Calculated properties

* hexagonal BaTiO3 (P63/mmc), Ta on Ti's site, site 2a at 0 0 0: HSE06 hybrid DFT (remark: The perfect crystal gains by a distortion that a defect or a carrier set off in another calculation, so it is probably unstable at 0 K, and these numbers are for the undistorted form) transition level above valence band (+1/0) 3.32 eV, transition level below conduction band (+1/0) 0.00 eV
* Nb3VNi4 (#107): r2SCAN meta-GGA formation energy -0.1 eV/atom
* Al7BN8 (#8), point defect Ta(Al), site multiplicity 4, Wyckoff letter b, coordinates 0.34, 0.24, 0.17: r2SCAN with HSE06 band edges zero phonon line (hole capture at charge +1) 3.23 eV, mean phonon energy (hole capture at charge +1) 85 meV
* KLiHfCl6 (#163): r2SCAN+rVV10 mean Bader basin volume (K) 21.6 Å³, mean Bader basin volume (Li) 3.6 Å³, mean Bader basin volume (Hf) 11.4 Å³, mean Bader basin volume (Cl) 33.6 Å³
* Zr2BeAs (#11): r2SCAN meta-GGA colour CIELAB (L*) 72, colour CIELAB (a*) 1, colour CIELAB (b*) 2, colour CIELAB (C*) 2
* Li2LaAlH8 (P-1): r2SCAN meta-GGA energy above hull 55 meV/atom, cohesive energy 2.83 eV/atom, density 2.69 g/cm³
* Sc3PtZn3Si2 (#189): r2SCAN meta-GGA mean Bader charge (Sc) 1.57 e, mean Bader charge (Pt) -1.74 e, mean Bader charge (Zn) 0.01 e, mean Bader charge (Si) -1.50 e
* Li2SmScFe2H12 (#122): r2SCAN meta-GGA (remark: 4f levels left out) calculated band gap 2.1 eV
* Cs3AuGe4 (Pmmn): r2SCAN + spin-orbit coupling (remark: The undoped crystal's own electrons and holes change the coefficient by 10 μV/K or more up to 10¹⁸ per cm³ at 900 K, and the second set's often at heavier doping and lower temperature too. Those values hang on the gap, and on giving electrons and holes the same relaxation time. r2SCAN usually makes a gap too narrow. HSE06 gives these bands a gap of 1.24 eV) undoped conductivity over relaxation time (a, 600 K) 0.00045 ×10¹⁸ per Ω m s, undoped conductivity over relaxation time (a, 900 K) 0.016 ×10¹⁸ per Ω m s, undoped conductivity over relaxation time (b, 600 K) 0.00019 ×10¹⁸ per Ω m s, undoped conductivity over relaxation time (b, 900 K) 0.0068 ×10¹⁸ per Ω m s, undoped conductivity over relaxation time (c, 600 K) 0.0022 ×10¹⁸ per Ω m s, undoped conductivity over relaxation time (c, 900 K) 0.096 ×10¹⁸ per Ω m s
* Zr3Ni6Al2 (#229): r2SCAN meta-GGA bulk modulus 158 GPa
* FeCrO4F (C2/c): r2SCAN+U elastic constant (C44) 20.6 GPa, elastic constant (C55) 66.4 GPa, elastic constant (C66) 34.0 GPa, elastic constant (C15) 35.9 GPa, elastic constant (C25) -5.1 GPa, elastic constant (C35) -14.3 GPa
* Cd5SeS4 (#160), p-type conduction: r2SCAN + spin-orbit coupling highest power factor over relaxation time (with a coefficient of at least 100 microvolt per K, 300 K) 2.4 ×10¹⁰ W/(m K² s), highest power factor over relaxation time (with a coefficient of at least 100 microvolt per K, 600 K) 7.6 ×10¹⁰ W/(m K² s)
* In2SeSH2 (#1), superlattice with 1/1 periodicity: r2SCAN+D3(BJ) volume 23 Å³/atom
* NaZnSiO3(OH) (#19), p-type conduction: HSE06 + spin-orbit coupling Seebeck coefficient at 600 K (doping 1e+18 per cm³) 788 μV/K, Seebeck coefficient at 600 K (doping 1e+19 per cm³) 590 μV/K, Seebeck coefficient at 600 K (doping 1e+20 per cm³) 392 μV/K, Seebeck coefficient at 600 K (doping 1e+21 per cm³) 197 μV/K
* chalcopyrite CdGeAs2 (I-42d), Al on Ge's site: HSE06 hybrid DFT transition level above valence band (0/-1) 0.01 eV, transition level below conduction band (0/-1) 0.51 eV
* Ag2SiTe3 (#44): r2SCAN+rVV10 band centre from the Fermi level (filled shells, Te 5p) -3.10 eV
* LiInMo3O8 (#156), for T = 600 K: r2SCAN+U lattice thermal conductivity 7.3 W/(m K), isotopically pure lattice thermal conductivity 7.4 W/(m K), lattice thermal conductivity in 100 nm grains 5.2 W/(m K), lattice thermal diffusivity 2.1 mm²/s, isochoric heat capacity 3.42 MJ/(m³ K), heat capacity weighted anharmonic linewidth percent of frequency 1.9
* Y8Sb3Te4 (#12): r2SCAN+rVV10 calculated band gap with spin-orbit coupling 0.00 eV
* Ca2Rh5B4 (#69): r2SCAN meta-GGA mean on site force constant (Ca) 75 N/m, mean on site force constant (Rh) 239 N/m, mean on site force constant (B) 156 N/m
* Ca3SiO (Imma): PBEsol+D3(BJ) (remark: doubtful: it includes the strain energy of another functional's geometry) formation energy -1.6 eV/atom
* Ca2ZnSi2O7 (P-421m), holes: HSE06 + spin-orbit coupling Seebeck coefficient at 900 K (doping 1e+18 per cm³) 792 μV/K, Seebeck coefficient at 900 K (doping 1e+19 per cm³) 593 μV/K, Seebeck coefficient at 900 K (doping 1e+20 per cm³) 395 μV/K, Seebeck coefficient at 900 K (doping 1e+21 per cm³) 201 μV/K
* FeGe2 (I4/mcm): HSE06 hybrid DFT lattice constant a 5.997 Å, lattice constant c 4.956 Å [experiment: a = 5.911, c = 4.951 Å (CuAl2 type)]
* TaIr7 (#225): DFT (PBEsol) formation energy -0.3 eV/atom
* Zn2Si2PAs3 (#5): DFT (PBEsol) volume 21 Å³/atom
* amorphous Ti88Nb12 oxide: r2SCAN with HSE06's shift (remark: a learned potential made the glass) calculated Tauc gap 4.008 eV, refractive index at 633 nm 2.425
* Ti3NbC2As2 (P3m1): r2SCAN meta-GGA (remark: metallic, and in good metals electrons carry most of the heat) bulk over shear modulus 1.91, longitudinal sound speed 7.14 km/s, transverse sound speed 3.96 km/s, mean sound speed 4.41 km/s, Debye temperature 552 K, minimum lattice thermal conductivity 1.5 W/(m K)
* Ba2SrCu2 (P4/mbm): r2SCAN meta-GGA absorption of a small sphere in water (400 to 700 nm) 35 μm²/μm³, absorption of a small sphere in water (700 to 1350 nm) 6.9 μm²/μm³
* Rb3LuCl6 (#148): r2SCAN+D3(BJ)-ATM lowest optical phonon at the zone centre (negative if imaginary) 46.13 cm⁻¹, mean electronic relative permittivity 2.410, long-wavelength refractive index (mean over directions) 1.552, birefringence (extraordinary less ordinary index) 0.003
* NaCuC2 (P4/mmm), at 300 K: r2SCAN meta-GGA cubic forces at classical thermal displacements percent of harmonic 17
* WMo3(0 0 1) surface (#63), terminated by WMo3 over WMo3: r2SCAN meta-GGA tensile surface stress averaged over directions 3.2 N/m
* Pna21 MgGeN2(010)/P42/mbc SeO2(100) junction: r2SCAN+rVV10 work of separation 0.635 J/m², shortest distance across 1.83 Å, interface dipole -0.684 eV
* Sr2MgP2 (#36): r2SCAN meta-GGA refractive indices for light polarised (along a) 2.635, refractive indices for light polarised (along b) 2.588, refractive indices for light polarised (along c) 2.642